Rb2NbO3F (space group I4mm) was studied in SevenNet-0 (machine-learned potential), where its cell volume equals 242.1 Å³ and its number of atoms in the cell equals 14.

AuCl2 (space group Cmce) was studied in r2SCAN+D3(BJ), where its cell volume equals 296.7 Å³ and its number of atoms in the cell equals 12.

PrLaNi2Ge4 (space group Immm) was studied in DFT (PBE), where its cell volume (Z = 4) equals 617.3 Å³.

Within r2SCAN+D4+SOC, BaSrAg2P2 (space group P-3m1) is found to have a cell volume of 146.3 Å³ and a number of formula units Z of 1.

C2H6Cl2SO (space group P21) was studied in PET-MAD-S 1.6+D3(BJ) (machine-learned potential), where its cell volume equals 313.9 Å³, its number of formula units Z equals 2 and its volume per atom equals 13.08 Å³.

Within r2SCANh, Ba7Ge2S6 (space group Imm2) is found to have a cell volume (Z = 4) of 1993 Å³ and a volume per atom of 33.22 Å³.

Sr4AgTa3O12 (space group P2_1/c) was studied in DFT (r2SCAN), where its cell volume equals 542.8 Å³, its number of formula units Z equals 2 and its volume per atom equals 13.57 Å³.

Within MACE-MPA-0 (machine-learned potential), CdZnTe2 (space group R3m) is found to have a cell volume (hexagonal axes) of 398.8 Å³ and a number of formula units Z of 3.

LuGaO3 (space group C2/m) was studied in DFT (PBEsol), where its cell volume (20 atoms) equals 240.0 Å³.

Mg3CdO4 (space group Cm) was studied in DFT (LDA), where its cell volume equals 384.2 Å³, its number of atoms in the cell equals 32 and its volume per atom equals 12.01 Å³.

Within WC, TiTaNbIr (space group F-43m) is found to have a cell volume (16 atoms) of 254.9 Å³.

Within DFT (r2SCAN), K3Cd16 (space group P4/nnc) is found to have a cell volume of 971.3 Å³ and a number of formula units Z of 2.